First-principles data

Formula  Symmetry  Case  Method  Result
PtF4  Fdd2  interstitial H, in the growth that favours it most  r²SCAN with HSE06 band edges  E_f(q = +1, EF = E_VBM) -1.26 eV; E_f(q = 0, EF = E_VBM) 0.43 eV
triclinic Rb2In2(Te4O10)(TeO3)2  P-1, No. 2  Sb_{Te}, 2i site at (0.22, 0.51, 0.92), under the growth conditions most favorable for the defect  r²SCAN with HSE06 band edges  E_f(q = +1, EF = E_VBM) 0.03 eV; E_f(q = 0, EF = E_VBM) 1.43 eV; E_f(q = -1, EF = E_VBM) 3.15 eV